DFT results

DFT-r2SCAN run on monoclinic Hf₂NiSi (P2₁/m) finished: bare conduction-electron plasma energy Ep = 3.60 eV, minimum Drude plasma frequency over polarization directions = 2.86 eV, energy of the lowest plasmon mode = 18.06 eV, quasi-static Q_LSPR (−ε1/ε2) at 633 nm = 0.22, absorptance averaged over the solar spectrum in the opaque limit = 45 %, fraction of daylight transmitted by a 10-nm-thick film = 36 %
DFT-r2SCAN run on monoclinic Cu₂Au₆Zn (C2/m) finished: bare conduction-electron plasma energy Ep = 7.52 eV, minimum Drude plasma frequency over polarization directions = 6.52 eV, quasi-static Q_LSPR (−ε1/ε2) at 633 nm = 2.3, absorptance averaged over the solar spectrum in the opaque limit = 21 %, fraction of daylight transmitted by a 10-nm-thick film = 46 %, width of the hyperbolic region = 0.00 eV
DFT-r2SCAN run on orthorhombic Mg₆Rh₅Ir (Immm) finished: bare conduction-electron plasma energy Ep = 6.86 eV, minimum Drude plasma frequency over polarization directions = 6.73 eV, energy of the lowest plasmon mode = 15.39 eV, quasi-static Q_LSPR (−ε1/ε2) at 633 nm = 0.68, absorptance averaged over the solar spectrum in the opaque limit = 29 %, fraction of daylight transmitted by a 10-nm-thick film = 40 %
r2SCAN+rVV10 run on monoclinic RbPdSe (C2/m) finished: bare conduction-electron plasma energy Ep = 3.11 eV, minimum Drude plasma frequency over polarization directions = 0.12 eV, energy of the lowest plasmon mode = 2.36 eV, width of the transparent region above the plasmon frequency = 0.74 eV, absorptance averaged over the solar spectrum in the opaque limit = 68 %, fraction of daylight transmitted by a 10-nm-thick film = 85 %
DFT-r2SCAN run on AgAu6 (R-3) finished: bare conduction-electron plasma energy Ep = 8.48 eV, minimum Drude plasma frequency over polarization directions = 8.19 eV, quasi-static Q_LSPR (−ε1/ε2) at 633 nm = 3.3, absorptance averaged over the solar spectrum in the opaque limit = 17 %, fraction of daylight transmitted by a 10-nm-thick film = 53 %, width of the hyperbolic region = 0.00 eV
DFT-r2SCAN run on La2Rh2Sb (Immm) finished: bare conduction-electron plasma energy Ep = 3.29 eV, minimum Drude plasma frequency over polarization directions = 2.19 eV, energy of the lowest plasmon mode = 12.09 eV, absorptance averaged over the solar spectrum in the opaque limit = 49 %, fraction of daylight transmitted by a 10-nm-thick film = 23 %, width of the hyperbolic region = 0.15 eV
DFT-r2SCAN run on tetragonal Zr₂Pt₂Cu₂InAl (P4̄m2) finished: bare conduction-electron plasma energy Ep = 2.92 eV, minimum Drude plasma frequency over polarization directions = 2.83 eV, energy of the lowest plasmon mode = 14.18 eV, absorptance averaged over the solar spectrum in the opaque limit = 49 %, fraction of daylight transmitted by a 10-nm-thick film = 30 %, width of the hyperbolic region = 0.00 eV
DFT-r2SCAN run on orthorhombic ScZr₃ (Pmmn) finished: bare conduction-electron plasma energy Ep = 3.14 eV, minimum Drude plasma frequency over polarization directions = 2.95 eV, energy of the lowest plasmon mode = 7.19 eV, quasi-static Q_LSPR (−ε1/ε2) at 633 nm = 0.04, absorptance averaged over the solar spectrum in the opaque limit = 39 %, fraction of daylight transmitted by a 10-nm-thick film = 17 %